First-principles data

orthorhombic Cu₄Ce₂LaSi₄ [Immm] | r2SCAN meta-GGA | La-5d N(E_F) per eV per La atom 0.67 | La-4f N(E_F) per eV per La atom 0.044 | Ce-5d N(E_F) per eV per Ce atom 0.54 | Ce-4f N(E_F) per eV per Ce atom 1.59 | Cu-3d N(E_F) per eV per Cu atom 0.10 | Si-3p N(E_F) per eV per Si atom 0.25
orthorhombic Pd₂Ca₃Sb₃ [Cmcm] | r2SCAN meta-GGA | Ca-3d N(E_F) per eV per Ca atom 0.16 | Pd-4d N(E_F) per eV per Pd atom 0.21 | Sb-5s N(E_F) per eV per Sb atom 0.018 | Sb-5p N(E_F) per eV per Sb atom 0.33
orthorhombic Au₅Pt₃ [Cmmm] | r2SCAN meta-GGA | Pt-5d N(E_F) per eV per Pt atom 0.63 | Au-5d N(E_F) per eV per Au atom 0.16
tetragonal PtRh₂Ti [P4/mmm] | r2SCAN meta-GGA | Ti-3d N(E_F) per eV per Ti atom 0.30 | Rh-4d N(E_F) per eV per Rh atom 0.58 | Pt-5d N(E_F) per eV per Pt atom 0.34
rhombohedral Ga₂Ir₃S₂ [R3̄m] | r2SCAN meta-GGA | Ir-5d N(E_F) per eV per Ir atom 0.65 | Ga-4s N(E_F) per eV per Ga atom 0.15 | Ga-4p N(E_F) per eV per Ga atom 0.35 | S-3p N(E_F) per eV per S atom 0.18
CaAu4Ga4 [P42/nmc] | r2SCAN meta-GGA | Ca-3d N(E_F) per eV per Ca atom 0.37 | Au-5d N(E_F) per eV per Au atom 0.086 | Ga-4s N(E_F) per eV per Ga atom 0.089 | Ga-4p N(E_F) per eV per Ga atom 0.41
monoclinic Ga₃Ta₄Y₂N₃ [C2/c] | r2SCAN meta-GGA | Y-4d N(E_F) per eV per Y atom 0.37 | Ta-5d N(E_F) per eV per Ta atom 0.56 | Ga-4s N(E_F) per eV per Ga atom 0.024 | Ga-4p N(E_F) per eV per Ga atom 0.12 | N-2p N(E_F) per eV per N atom 0.080
monoclinic RuY₅ [C2/m] | r2SCAN meta-GGA | Y-4d N(E_F) per eV per Y atom 0.73 | Ru-4d N(E_F) per eV per Ru atom 0.25
TiMoIr6 [P-6m2] | r2SCAN meta-GGA | Ti-3d N(E_F) per eV per Ti atom 0.17 | Mo-4d N(E_F) per eV per Mo atom 0.49 | Ir-5d N(E_F) per eV per Ir atom 0.41
orthorhombic AlGa₂Ir₂NiV₃ [Amm2] | r2SCAN meta-GGA | V-3d N(E_F) per eV per V atom 0.89 | Ni-3d N(E_F) per eV per Ni atom 0.35 | Ir-5d N(E_F) per eV per Ir atom 0.23 | Ga-4s N(E_F) per eV per Ga atom 0.013 | Ga-4p N(E_F) per eV per Ga atom 0.11 | Al-3p N(E_F) per eV per Al atom 0.096
InSc₂C MAX phase | r2SCAN meta-GGA | Sc-3d N(E_F) per eV per Sc atom 0.24 | In-5s N(E_F) per eV per In atom 0.065 | In-5p N(E_F) per eV per In atom 0.43 | C-2p N(E_F) per eV per C atom 0.016
rhombohedral PtIr₂Rh [R3m] | r2SCAN meta-GGA | Rh-4d N(E_F) per eV per Rh atom 1.34 | Ir-5d N(E_F) per eV per Ir atom 0.99 | Pt-5d N(E_F) per eV per Pt atom 1.05
orthorhombic Ga₂VTi₈ [Immm] | r2SCAN meta-GGA | Ti-3d N(E_F) per eV per Ti atom 1.09 | V-3d N(E_F) per eV per V atom 0.40 | Ga-4s N(E_F) per eV per Ga atom 0.020 | Ga-4p N(E_F) per eV per Ga atom 0.17
rhombohedral BiZnAu [R3̄m] | r2SCAN+rVV10 | Au-5d N(E_F) per eV per Au atom 0.080 | Zn-3d N(E_F) per eV per Zn atom 0.009 | Bi-6s N(E_F) per eV per Bi atom 0.027 | Bi-6p N(E_F) per eV per Bi atom 0.73
hexagonal NiLaP [P6₃/mmc] | r2SCAN meta-GGA | La-5d N(E_F) per eV per La atom 0.73 | La-4f N(E_F) per eV per La atom 0.057 | Ni-3d N(E_F) per eV per Ni atom 0.33 | P-3p N(E_F) per eV per P atom 0.20
tetragonal CuPdLaSi₂ [I4̄m2] | r2SCAN meta-GGA | La-5d N(E_F) per eV per La atom 0.51 | La-4f N(E_F) per eV per La atom 0.077 | Pd-4d N(E_F) per eV per Pd atom 0.22 | Cu-3d N(E_F) per eV per Cu atom 0.12 | Si-3p N(E_F) per eV per Si atom 0.31
Mn3Pd2Au3 [P-62m] | r2SCAN meta-GGA | Mn-3d N(E_F) per eV per Mn atom 0.21 | Pd-4d N(E_F) per eV per Pd atom 0.085 | Au-5d N(E_F) per eV per Au atom 0.063
orthorhombic SnInLa₄O [Cmcm] | r2SCAN meta-GGA | La-5d N(E_F) per eV per La atom 1.08 | La-4f N(E_F) per eV per La atom 0.11 | In-5s N(E_F) per eV per In atom 0.020 | In-5p N(E_F) per eV per In atom 0.48 | Sn-5s N(E_F) per eV per Sn atom 0.008 | Sn-5p N(E_F) per eV per Sn atom 0.17
monoclinic SnIrBa₄ [C2/c] | r2SCAN meta-GGA | Ba-5d N(E_F) per eV per Ba atom 0.37 | Ir-5d N(E_F) per eV per Ir atom 0.16 | Sn-5s N(E_F) per eV per Sn atom 0.013 | Sn-5p N(E_F) per eV per Sn atom 0.28
hexagonal Ni₂MgLa [P6₃/mmc] | r2SCAN meta-GGA | La-5d N(E_F) per eV per La atom 0.64 | La-4f N(E_F) per eV per La atom 0.052 | Ni-3d N(E_F) per eV per Ni atom 0.44
orthorhombic InZr₃C [Cmcm] | r2SCAN meta-GGA | Zr-4d N(E_F) per eV per Zr atom 0.85 | In-5s N(E_F) per eV per In atom 0.028 | In-5p N(E_F) per eV per In atom 0.24 | C-2p N(E_F) per eV per C atom 0.065
orthorhombic SnAlPt₄Sc₂ [Amm2] | r2SCAN meta-GGA | Sc-3d N(E_F) per eV per Sc atom 0.38 | Pt-5d N(E_F) per eV per Pt atom 0.16 | Al-3p N(E_F) per eV per Al atom 0.41 | Sn-5s N(E_F) per eV per Sn atom 0.034 | Sn-5p N(E_F) per eV per Sn atom 0.25
hexagonal CuPt [P6̄m2] | r2SCAN meta-GGA | Pt-5d N(E_F) per eV per Pt atom 0.48 | Cu-3d N(E_F) per eV per Cu atom 0.11
tetragonal ZnY₅Se₄ [I4/m] | r2SCAN meta-GGA | Y-4d N(E_F) per eV per Y atom 0.45 | Zn-3d N(E_F) per eV per Zn atom 0.011 | Se-4p N(E_F) per eV per Se atom 0.064
tetragonal ZnCoZr₆ [I4/mmm] | r2SCAN meta-GGA | Zr-4d N(E_F) per eV per Zr atom 0.83 | Co-3d N(E_F) per eV per Co atom 0.28 | Zn-3d N(E_F) per eV per Zn atom 0.017
Sc8AuGa2 [C2/m] | r2SCAN meta-GGA | Sc-3d N(E_F) per eV per Sc atom 0.79 | Au-5d N(E_F) per eV per Au atom 0.15 | Ga-4s N(E_F) per eV per Ga atom 0.012 | Ga-4p N(E_F) per eV per Ga atom 0.16
YbCu2Ge2 [I4/mmm] | r2SCAN meta-GGA | Yb-5d N(E_F) per eV per Yb atom 0.29 | Yb-4f N(E_F) per eV per Yb atom 1.12 | Cu-3d N(E_F) per eV per Cu atom 0.11 | Ge-4s N(E_F) per eV per Ge atom 0.036 | Ge-4p N(E_F) per eV per Ge atom 0.30
CoRuIr6 [P4/mmm] | r2SCAN meta-GGA | Co-3d N(E_F) per eV per Co atom 0.93 | Ru-4d N(E_F) per eV per Ru atom 0.80 | Ir-5d N(E_F) per eV per Ir atom 0.65
monoclinic EuKSiSe₄ [P2₁/m] | r2SCAN+rVV10 | Eu-5d N(E_F) per eV per Eu atom 0.066 | Eu-4f N(E_F) per eV per Eu atom 3.29 | Si-3p N(E_F) per eV per Si atom 0.016 | Se-4p N(E_F) per eV per Se atom 0.23
monoclinic PuCuTlSe₂S [P2₁/m] | r2SCAN+rVV10 | Tl-6s N(E_F) per eV per Tl atom 0.010 | Tl-6p N(E_F) per eV per Tl atom 0.014 | Cu-3d N(E_F) per eV per Cu atom 0.21 | Pu-6d N(E_F) per eV per Pu atom 0.052 | Pu-5f N(E_F) per eV per Pu atom 1.39 | Se-4p N(E_F) per eV per Se atom 0.17
orthorhombic IrMn₅V₆ [Immm] | r2SCAN meta-GGA | V-3d N(E_F) per eV per V atom 0.49 | Mn-3d N(E_F) per eV per Mn atom 0.30 | Ir-5d N(E_F) per eV per Ir atom 0.55
monoclinic AuIr₂Mg₈ [C2/m] | r2SCAN meta-GGA | Ir-5d N(E_F) per eV per Ir atom 0.37 | Au-5d N(E_F) per eV per Au atom 0.041